Computed values

Na2Te (Fm-3m) by GGA-PBE → calculated energy band gap 2.0 eV